Calculated properties

With PET-MAD, on structures that it relaxed and DFT didn't, we obtain for a (112̄0)-oriented surface of Sc₃Cu₂Ga in P3̄m1 (remark: on (11−20), O next to Sc, H to Cu and Sc) a dissociation barrier of adsorbed H₂O (MLIP, on MLIP-relaxed structures) of 0.03 eV, a MLIP transition-state energy for H₂O dissociation on MLIP-relaxed structures of -0.99 eV and a MLIP energy of adjacent coadsorbed H₂O fragments (MLIP-relaxed structures) of -3.56 eV.